Calculated properties

We ran r2SCAN on Ba4AlSbO8 [Cmmm] (evaluated at temperature T = 300 K) and found that its third- to second-order force ratio F3/F2 in percent at classical thermal displacements is 15, its 4ph percentage of the scattering rate of heat-carrying modes is 7 and its 100 × κC/(κP + κC) is 7.

When brizziite (NaSbO3) is calculated with r2SCAN, the rms thermal displacement of Na atoms parallel to c at 298 K is 0.105 Å, the √⟨u_⊥c²⟩ of Na at 298 K is 0.109 Å, the rms thermal displacement of Sb atoms parallel to c at 298 K is 0.079 Å, the √⟨u_⊥c²⟩ of Sb at 298 K is 0.063 Å, the rms thermal displacement of O atoms parallel to c at 298 K is 0.091 Å and the √⟨u_⊥c²⟩ of O at 298 K is 0.085 Å.